DFT results

With vdW-DF3-opt1, we obtain for GePb2Te3 (space group P-3m1) a unit-cell volume (Z = 1) of 187.4 Å³ and a volume per atom of 31.23 Å³.
Calculations on potassium strontium rhodium fluoride (KSrRhF6) (space group P312) with r2SCAN+SOC yield a unit-cell volume (9 atoms) of 149.2 Å³.
With HSE06, we obtain for YSc2Si4 (space group Immm) a unit-cell volume of 256.0 Å³ and a number of atoms in the cell of 14.
Calculations on the Zr-Sc-Rh compound ZrScRh10 (space group C2/m) with PBEsol yield a unit-cell volume (24 atoms) of 344.6 Å³ and a volume per atom of 14.36 Å³.
With PBE, we obtain for the Ni-Hg-Zn compound NiHgZn2 (space group P4/mmm) a unit-cell volume of 63.44 Å³ and a number of atoms in the cell of 4.
With MACE-MPA-0 (machine-learned potential), we obtain for indium gallium aluminum oxide (In2GaAlO4) (space group P312) a unit-cell volume of 310.4 Å³ and a number of atoms in the cell of 24.
With r²SCAN, we obtain for lithium barium praseodymium oxide (LiBaPrO3) (space group P21/m) a unit-cell volume of 198.6 Å³ and a number of formula units Z of 2.
With r2SCAN+rVV10, we obtain for CdCl2-type CoCl2 a unit-cell volume (hexagonal axes, 9 atoms) of 183.2 Å³ and a volume per atom of 20.36 Å³.
Calculations on CoCrO(PO4) (space group C2/c) with r2SCANh yield a unit-cell volume of 341.8 Å³ and a number of formula units Z of 4.
Calculations on mercury zinc oxide (HgZn3O4) (space group P-4m2) with MACE-MPA-0 (machine-learned potential) yield a unit-cell volume of 110.0 Å³, a number of formula units Z of 1 and a volume per atom of 13.76 Å³.
Calculations on NiBi2VO6 (space group R3) with PBE+U yield a unit-cell volume (hexagonal axes) of 377.7 Å³, a number of formula units Z of 3 and a volume per atom of 12.59 Å³.
Calculations on ordered Sn0.25Si0.75 (space group P3m1) with GFN1-xTB (tight binding) yield a unit-cell volume (4 atoms) of 96.49 Å³.
With r²SCAN, we obtain for copper nickel oxide (CuNi4O8) (space group R-3m) a unit-cell volume (hexagonal axes, Z = 3) of 398.2 Å³.
With LDA, we obtain for graphite (C) (space group P63/mmc) (remark: doubtful: the pseudopotential, basis or grid may have caused an error) a unit-cell volume (4 atoms) of 33.27 Å³.
Calculations on rubidium palladium fluoride (Rb2PdF6) (space group Fm-3m) with r²SCAN yield a unit-cell volume of 623.2 Å³, a number of atoms in the cell of 36 and a volume per atom of 17.31 Å³.
Calculations on Y2La3Si2O12 (space group C2/m) with r²SCAN yield a unit-cell volume (38 atoms) of 511.1 Å³.
With SG4, we obtain for L12 InMg3 (space group Pm-3m) a unit-cell volume (4 atoms) of 88.29 Å³.
With LDA, we obtain for the Ag-In compound Ag2In (space group R3m) a unit-cell volume (hexagonal axes, Z = 3) of 161.1 Å³.
With r2SCAN+rVV10, we obtain for gadolinium antimonide (Gd2Sb) (space group I4/mmm) a unit-cell volume of 345.2 Å³ and a number of formula units Z of 4.
Calculations on bismuth selenide (BiSe2) (space group C2/m) with SevenNet-0+D3(BJ) (machine-learned potential) yield a unit-cell volume of 635.4 Å³, a number of formula units Z of 8 and a volume per atom of 26.48 Å³.
Calculations on the Ta-Mo-Os compound Ta2MoOs (space group Fm-3m) with r²SCAN yield a unit-cell volume (Z = 4) of 260.2 Å³.
With r²SCAN, we obtain for Hf4AuCuC2 (space group P-6m2) a unit-cell volume (Z = 1) of 126.1 Å³.
Calculations on chromium manganese boride (CrMnB8) (space group P2/m) with PBEsol yield a unit-cell volume (Z = 1) of 71.85 Å³.
Calculations on indium niobium tungsten oxide (In16Nb15WO48) (space group P1) with r2SCAN+rVV10 yield a unit-cell volume of 1338 Å³ and a number of atoms in the cell of 80.
Calculations on lutetium iron oxide (LuFe2O4) (space group R-3m) with HSE06 yield a unit-cell volume (hexagonal axes) of 254.9 Å³, a number of formula units Z of 3 and a volume per atom of 12.14 Å³.
With HSE06, we obtain for Fr3Bi (space group I4/mmm) a unit-cell volume (8 atoms) of 445.7 Å³.
Calculations on D022 VPd3 (space group I4/mmm) with optPBE-vdW (remark: not the ground state) yield a unit-cell volume of 118.4 Å³ and a number of formula units Z of 2.
With PET-OMAD-S (machine-learned potential), we obtain for indium phosphide (InP) a unit-cell volume of 203.4 Å³ and a number of formula units Z of 4.
Calculations on lead magnesium sulfide (Pb3MgS4) (space group Pmn21) with PBEsol yield a unit-cell volume (Z = 2) of 386.9 Å³.
With PET-OMat-S (machine-learned potential), we obtain for AlInAsSb (space group Pmm2) a unit-cell volume (4 atoms) of 118.7 Å³ and a volume per atom of 29.68 Å³.
With rVV10, we obtain for Ti2Mo2S3Te5 (space group P3m1) a unit-cell volume of 288.0 Å³, a number of atoms in the cell of 12 and a volume per atom of 24.00 Å³.
Calculations on Ru2Fe4Co5Ni (space group I4/mmm) with PBEsol yield a unit-cell volume (Z = 2) of 264.5 Å³ and a volume per atom of 11.02 Å³.